Calculated properties

We ran DFT (r2SCAN) on elpasolite Cs2NaScF6 [Fm-3m, cubic] (remark: The zero-point shift is larger than 1.5 eV, far beyond any that we have tested, so it's doubtful) and found that its phonon-induced slope of E_g(T) at 300 K without thermal expansion is -2.75 meV/K, its electron-phonon zero-point renormalization of the band gap (fixed lattice) is -1563 meV and its phonon-induced band gap shift at 300 K (fixed lattice, including zero-point motion) is -2022 meV.
When calcite-type AlBO3 [R-3c] is calculated with DFT (r2SCAN), the phonon-induced slope of E_g(T) at 300 K without thermal expansion is -0.43 meV/K, the electron-phonon zero-point renormalization of the band gap (fixed lattice) is -754 meV and the phonon-induced band gap shift at 300 K (fixed lattice, including zero-point motion) is -802 meV.
When Ba2(BO3)I [P-3m1, trigonal] is calculated with DFT (r2SCAN), the phonon-induced slope of E_g(T) at 300 K without thermal expansion is -0.98 meV/K, the electron-phonon zero-point renormalization of the band gap (fixed lattice) is -374 meV and the phonon-induced band gap shift at 300 K (fixed lattice, including zero-point motion) is -576 meV.
When arsenopyrite-type RuSbS is calculated with DFT (r2SCAN), the phonon-induced slope of E_g(T) at 300 K without thermal expansion is -0.41 meV/K, the electron-phonon zero-point renormalization of the band gap (fixed lattice) is -90 meV and the phonon-induced band gap shift at 300 K (fixed lattice, including zero-point motion) is -164 meV.